Calculated properties

formula  symmetry  functional  result  experiment
tetragonal Mn2CuAu6  P42/mnm, tetragonal  DFT-r2SCAN  local magnetic moment on Mn 4.21 Bohr magnetons  -
tetragonal ZnSO4  I-4, tetragonal  DFT-r2SCAN  energy above the convex hull 15 meV per atom; E_coh 4.18 eV atom⁻¹; theoretical density 2.99 g/cm^3  ZnSO4 (Pnma): cohesive energy 2389 kJ/mol (standard enthalpy of atomisation at 298 K); ZnSO4 (orthorhombic, Pnma): density 3.8 g/cm³ (298 K)
BaRuVO6  P312  DFT-r2SCAN  EFG tensor eigenvalue V_zz for Ba -9.79 ×10²¹ V/m²; asymmetry parameter η of the Ba EFG tensor 0.02; unsigned quadrupole coupling constant (QCC) of Ba 55.9 MHz; highest ν_NQR(Ba) 27.9 MHz; EFG tensor eigenvalue V_zz for Ru 1.44 ×10²¹ V/m²; asymmetry parameter η of the Ru EFG tensor 0.05  -
hexagonal La2Au6Ge3  P-62m, hexagonal  DFT-r2SCAN  450 nm reflectance 47 %; 550 nm reflectance 51 %; 633 nm reflectance 52 %; 650 nm reflectance 53 %  -